| Crystal | Symmetry | Theory | Result |
|---|---|---|---|
| Mo₂LiN₃ | P6₃22 | r²SCAN | unit cell volume 230.2 Å³; number of formula units Z 4 |
| In₈P₅As₃ | Pm | PBE+D3(BJ) | unit cell volume 433.6 Å³; number of atoms in the cell 16 |